First-principles data

crystal & symmetry & system & functional & remark & result \\
\hline
InRh6V & P4/mmm, tetragonal & - & DFT (r2SCAN) & - & density of states within about 0.2 eV of the Fermi level 0.910 states/eV per atom; shear modulus (Hill average) 112.0 GPa; Young's modulus (Hill average) 290.5 GPa; elastic constant C11 349.1 GPa; elastic constant C12 192.2 GPa; elastic constant C13 183.3 GPa \\
TaRu & P4/mmm & +0.5% biaxial strain in the (100) plane & DFT (PBEsol) & - & density of states within about 0.2 eV of the Fermi level 1.004 states/eV per atom; mean Fermi velocity 4.914 10⁵ m/s; energy relative to the unstrained cell 0.709 meV/atom; mean in-plane stress, positive in tension 1.880 GPa \\
α-magnesium metal & - & -2.4% uniaxial strain along [11-20] & MS-B86bl & - & density of states within about 0.2 eV of the Fermi level 0.384 states/eV per atom; mean Fermi velocity 9.194 10⁵ m/s; Drude plasma energy (mean over directions) 7.142 eV; resistivity times mean free path, ρλ (mean over directions) 10.98 10⁻¹⁶ Ω m²; energy relative to the unstrained cell 2.717 meV/atom; uniaxial stress, positive in tension -1.371 GPa \\
Ga2Ag3Sr & P6/mmm, hexagonal & - & MS1 & - & density of states within about 0.2 eV of the Fermi level 0.463 states/eV per atom \\
ordered PtSe1.5Te0.5 & P3m1, trigonal & at 1 GPa & DFT (LDA) & - & density of states within about 0.2 eV of the Fermi level 0.312 states/eV per atom \\
MoW2Ta(110) slab & F-43m, cubic & 11.2 Å film & DFT (PBEsol) & - & density of states within about 0.2 eV of the Fermi level 0.676 states/eV per atom \\
Ba3Au4In2 & C2/m & -2.4% uniaxial strain along [010], other dimensions held & DFT (PBEsol) & - & density of states within about 0.2 eV of the Fermi level 0.653 states/eV per atom; energy relative to the unstrained cell 4.470 meV/atom; uniaxial stress, positive in tension -2.026 GPa \\
PtRh2Sc3 & P4/mmm, tetragonal & - & DFT (r2SCAN) & doubtful: the k-mesh, or the interpolation on it, may be too coarse & density of states within about 0.2 eV of the Fermi level 0.422 states/eV per atom \\
VNbN2 & Imm2, orthorhombic & +2.4% uniaxial strain along [001], other dimensions held & OFR2 & - & density of states within about 0.2 eV of the Fermi level 0.135 states/eV per atom \\
RuHf2Ge & P21/m, monoclinic & - & hybrid DFT (HSE06) & - & density of states within about 0.2 eV of the Fermi level 0.160 states/eV per atom \\
AgTiZr4 & P4/mmm, tetragonal & - & optB88-vdW & - & density of states within about 0.2 eV of the Fermi level 1.210 states/eV per atom \\
Sn2Ag2LaSr & P-3m1, trigonal & - & DFT (r2SCAN) & - & density of states within about 0.2 eV of the Fermi level 0.541 states/eV per atom \\